- Mg3BiN (Pm-3m), O on Bi's site, in the growth that favours it most: r2SCAN with HSE06 band edges defect formation energy of the 0 charge state for E_F at the valence band edge 2.80 eV, defect formation energy of the -1 charge state for E_F at the valence band edge 4.14 eV
- orthorhombic Ni2Rh (Immm, no. 71): r²SCAN ΔE_f 0.00 eV/atom
- cubic Ba2AlBiO6 (Fm-3m, no. 225): HSE theoretical largest E_g near the Fermi energy 2.665 eV, theoretical HOMO-LUMO gap 1.102 eV
- Mg2SOCl2 (C2): HSE12s theoretical energy band gap 3.19 eV